First-principles data

crystal	space group	method	result
S₄TeZr	P2/m, No. 10	optB88-vdW	unit cell volume 143.0 Å³; number of atoms in the cell 6
CFe₆Ga₂	Fm3̄m, No. 225	r²SCAN	unit cell volume (36 atoms) 417.2 Å³
PSc₄Te₄	I4/m, No. 87	PET-OMat-S (machine-learned potential)	cell volume 478.4 Å³; number of formula units Z 2; volume per atom 26.58 Å³
AsOYZn	P4/nmm, No. 129	PBE	unit-cell volume 140.5 Å³; number of formula units Z 2
Cu₈K₂S₇	I4̄m2, No. 119	r²SCAN	unit cell volume (34 atoms) 605.9 Å³
AlAuSc	P6̄2c, No. 190	HISS	unit cell volume (18 atoms) 331.3 Å³; volume per atom 18.40 Å³
NbMo5	C2/m	HSE06	cell volume 189.1 Å³; number of formula units Z 2
AlGa3O6	Cm	PBE	cell volume V (20 atoms) 212.0 Å³